* Cs2NbNiS4 (space group No. 70): r2SCAN+rVV10 field gradient Vzz (S) 4.24 ×10²¹ V/m², field gradient's asymmetry (S) 0.03, quadrupole coupling size (S) 7.11 MHz, highest NQR line (S) 3.55 MHz
* YCuZnGe2 (space group I-4m2): r2SCAN field gradient Vzz (Zn) -1.54 ×10²¹ V/m², field gradient's asymmetry (Zn) 0.00, quadrupole coupling size (Zn) 4.53 MHz, highest NQR line (Zn) 1.36 MHz, field gradient Vzz (Ge) 8.04 ×10²¹ V/m², field gradient's asymmetry (Ge) 0.26
* Mg2Ag6Al (space group No. 136): r2SCAN field gradient Vzz (Mg) -0.10 ×10²¹ V/m², field gradient's asymmetry (Mg) 0.28, quadrupole coupling size (Mg) 0.488 MHz, highest NQR line (Mg) 0.144 MHz, field gradient Vzz (Al) -1.04 ×10²¹ V/m², field gradient's asymmetry (Al) 0.29
* SrCa3Au2 (space group No. 26): r2SCAN field gradient Vzz (Sr) 1.86 ×10²¹ V/m², field gradient's asymmetry (Sr) 0.29, quadrupole coupling size (Sr) 13.7 MHz, highest NQR line (Sr) 2.27 MHz
* Rb6Au3ICl2 (space group No. 12): r2SCAN+rVV10 field gradient Vzz (I) 2.31 ×10²¹ V/m², field gradient's asymmetry (I) 0.94, quadrupole coupling size (I) 38.4 MHz, highest NQR line (I) 10.3 MHz, field gradient Vzz (Cl) -0.33 ×10²¹ V/m², field gradient's asymmetry (Cl) 0.69
* Gd3InN (space group No. 221): r2SCAN field gradient Vzz (Gd) -30.1 ×10²¹ V/m², field gradient's asymmetry (Gd) 0.00, quadrupole coupling size (Gd) 923 MHz, highest NQR line (Gd) 462 MHz, field gradient Vzz (In) 0.00 ×10²¹ V/m², field gradient Vzz (N) 0.00 ×10²¹ V/m²
* CaIr4P3 (space group No. 123): r2SCAN field gradient Vzz (Ca) -1.41 ×10²¹ V/m², field gradient's asymmetry (Ca) 0.00, quadrupole coupling size (Ca) 1.39 MHz, highest NQR line (Ca) 0.298 MHz
* ScZrTe3 (space group No. 12): r2SCAN+rVV10 field gradient Vzz (Sc) -1.02 ×10²¹ V/m², field gradient's asymmetry (Sc) 0.83, quadrupole coupling size (Sc) 5.44 MHz, highest NQR line (Sc) 1.08 MHz, field gradient Vzz (Zr) 1.96 ×10²¹ V/m², field gradient's asymmetry (Zr) 0.68
* Mg2Rh5AuB2 (space group No. 127): r2SCAN field gradient Vzz (Mg) -0.33 ×10²¹ V/m², quadrupole coupling size (Mg) 1.61 MHz, highest NQR line (Mg) 0.477 MHz, field gradient Vzz (B) 0.61 ×10²¹ V/m²
* Cs2Sc2Sb2S (space group No. 139): r2SCAN+rVV10 field gradient Vzz (Cs) -3.08 ×10²¹ V/m², field gradient's asymmetry (Cs) 0.00, quadrupole coupling size (Cs) 0.255 MHz, highest NQR line (Cs) 0.055 MHz, field gradient Vzz (Sc) -3.53 ×10²¹ V/m², field gradient's asymmetry (Sc) 0.92
* SrSnTeO6 (space group No. 163): r2SCAN field gradient Vzz (Sr) -3.56 ×10²¹ V/m², field gradient's asymmetry (Sr) 0.00, quadrupole coupling size (Sr) 26.2 MHz, highest NQR line (Sr) 4.37 MHz, field gradient Vzz (Sn) 5.89 ×10²¹ V/m², field gradient's asymmetry (Sn) 0.00
* KTbGeS4 (space group No. 4): r2SCAN+rVV10 field gradient Vzz (K) 0.87 ×10²¹ V/m², field gradient's asymmetry (K) 0.27, quadrupole coupling size (K) 1.28 MHz, highest NQR line (K) 0.646 MHz, field gradient Vzz (Ge) -2.92 ×10²¹ V/m², field gradient's asymmetry (Ge) 0.78
* Ca2PdPt3Sn4 (space group No. 115): r2SCAN field gradient Vzz (Ca) 0.59 ×10²¹ V/m², field gradient's asymmetry (Ca) 0.43, quadrupole coupling size (Ca) 0.578 MHz, highest NQR line (Ca) 0.121 MHz, field gradient Vzz (Pd) 4.37 ×10²¹ V/m², field gradient's asymmetry (Pd) 0.00
* MgMnPt4Ga2 (space group No. 12): r2SCAN field gradient Vzz (Mg) 0.28 ×10²¹ V/m², field gradient's asymmetry (Mg) 0.77, quadrupole coupling size (Mg) 1.34 MHz, highest NQR line (Mg) 0.369 MHz, field gradient Vzz (Mn) 0.85 ×10²¹ V/m², field gradient's asymmetry (Mn) 0.25
* ZrNiRhIr (space group Pmmm): r2SCAN field gradient Vzz (Zr) 2.25 ×10²¹ V/m², field gradient's asymmetry (Zr) 0.39, quadrupole coupling size (Zr) 9.57 MHz, highest NQR line (Zr) 2.79 MHz, field gradient Vzz (Ni) 0.80 ×10²¹ V/m²
* Ni3MoO4(TeO3)2 (space group P212121): r2SCAN+U field gradient Vzz (Mo) 9.18 ×10²¹ V/m², field gradient's asymmetry (Mo) 0.51, quadrupole coupling size (Mo) 4.88 MHz, highest NQR line (Mo) 1.40 MHz